Computed values

[MS1] orthorhombic Ge₂N₂O (Cmc2₁): formation enthalpy = -0.62 eV per atom
[r²SCAN] rhombohedral CsAgRu₂O₈ (R3̄): N_4d(EF) of Ag in states/(eV·Ag atom) = 0.14, N_4d(EF) of Ru in states/(eV·Ru atom) = 1.00, N_2p(EF) of O in states/(eV·O atom) = 0.40
[r²SCAN] Ca4BiTe2I (I4/mmm), (100) surface, 12.7 Å film: surface electron affinity = 2.68 eV
[r²SCAN + SOC] wurtzite-stannite Cu₂MgSiSe₄: thermopower S (undoped, a direction, 900 K) = -406 uV/K, thermoelectric power of the undoped crystal parallel to the b axis at 900 K = -697 uV/K, thermoelectric power of the undoped crystal parallel to the c axis at 900 K = -642 uV/K
[AM05] tetragonal LaTi₂Zn (P4/mmm) (remark: without LO-TO splitting): top zone-centre optical mode = 223 1/cm
[r²SCAN] tetragonal Hf₄NbN₅ (I4/m): EFG Vzz (Hf) = -3.75 ×10²¹ V/m², hafnium electric field gradient (EFG) asymmetry parameter = 0.82, magnitude of CQ(Hf) = 306 MHz, highest pure quadrupole resonance frequency of hafnium = 60.8 MHz, EFG Vzz (Nb) = -0.27 ×10²¹ V/m², niobium electric field gradient (EFG) asymmetry parameter = 0.00
[r²SCAN+rVV10] monoclinic Tl₂CO₃ (C2/m), (001) surface plane, outermost layer O, subsurface Tl: theoretical Eg,surf = 3.03 eV
[r²SCAN+rVV10] rhombohedral Sb₃Se₂ (R3̄m), (011̄2) surface plane: E_surf = 0.23 J m-2
[r²SCAN] NaLi2AcAs2 (P-3m1): mean Bader atomic volume of sodium = 9.2 Å³, mean Bader atomic volume of lithium = 3.9 Å³, mean Bader atomic volume of actinium = 27.1 Å³, mean Bader atomic volume of arsenic = 43.4 Å³
[r²SCAN+rVV10] rhombohedral C60 polymer (C) (R3̄m): Λ at κ_cum/κL = 0.5 (r2SCAN phonon BTE, 300 K) = 824.1 nm, r2SCAN-BTE orientationally averaged lattice thermal conductivity at 300 K in the isotopically pure limit = 145.66 W/m·K, relative weight of four-phonon processes in the scattering of heat-conducting phonons at 300 K (r2SCAN Boltzmann transport) = 1.2 %, isotope effect P = κ_pure/κ_nat − 1 on the lattice thermal conductivity at 300 K in vdW-corrected r2SCAN = 1.58 %
[r²SCAN] monoclinic Ca₄GeN₄ (P2₁/c): conduction-band effective mass at 12° from the c axis = 0.35 mₑ, electron m* (∥ b) = 0.43 mₑ, CB effective mass me* at 12° from the a* direction = 0.48 mₑ
[r²SCAN] monoclinic BiTiS₂ (P2/c): unscreened Drude ħω_p = 4.97 eV, minimum Drude plasma frequency over polarization directions = 3.98 eV, lowest volume plasmon energy Ep = 7.61 eV, quasi-static Q_LSPR (−ε1/ε2) at 633 nm = 0.04, solar absorptance αs (opaque) = 44 %, visible light transmittance of a 10 nm film = 40 %
[r²SCAN+rVV10] trigonal CsNaIn₂I₈ (P3̄): mean Bader atomic volume of cesium = 45.0 Å³, mean Bader atomic volume of sodium = 9.9 Å³, mean Bader atomic volume of indium = 21.7 Å³, mean Bader atomic volume of iodine = 52.7 Å³
[r²SCAN] tetragonal Y₅Te (P4/mmm): optical dielectric constant (real part, 633 nm) = 0.66, ε2 at 633 nm = 14
[SCAN+rVV10] cubic Ni₃Si (Fm3̄m), on the lattice of Fe3Si: magnetization M = 0.00 μ_B/atom
[GGA-PBEsol] ordered As₂S₁.₅Te₁.₅, bismuth at the tellurium position (BiTe) (6-fold site) in a sheet, 1 in 6 (remark: doubtful): net spin magnetisation per cell = 0.333 Bohr magnetons, highest spin magnetic moment among all atomic sites = 0.069 Bohr magnetons
[mBEEF] orthorhombic MgRhZn (Imma), on the lattice of MgAgZn: theoretical energy gap = 0.00 eV
[r²SCAN] orthorhombic CaRhAs₂ (Cmcm): dNN(Rh–As) = 2.41 angstrom, dNN(Ca–As) = 3.05 angstrom
[r²SCAN+rVV10] Fm-3m CaF2(111) on P-6m2 WN(0001) (remark: an idealized interface; this method failed its lab check): inverse interface capacitance 1/Ci (ions frozen) = 0.3 m²/F, additional equivalent oxide thickness (EOT) with clamped ions = 0.1 angstrom
[r²SCAN] monoclinic Ca₁₆Mg₁₂Al (Cm): formation enthalpy = -0.04 eV per atom
[GGA-PBEsol] hcp Ca, (0001) surface plane, 16.0 Å film: DOS near EF (about ±0.2 eV) = 1.382 states/eV per atom
[r²SCAN] Y2WO6 (P42/mnm), at 600 K: κL ∥ a (within one 100 nm grain) = 3.3 W/m·K, lattice thermal conductivity along the b axis within a single 100 nm grain = 3.3 W/m·K, c-axis κph within one 100 nm crystallite = 2.8 W/m·K
[r²SCAN+rVV10] orthorhombic CoPtNiSi₃ (Pmm2): DOS near EF (about ±0.2 eV) = 0.515 states/eV per atom
[r²SCAN] non-crystalline As₄₀Ge₂₀Te₄₀ (remark: a learned potential made the glass): low-frequency dielectric constant = 19.751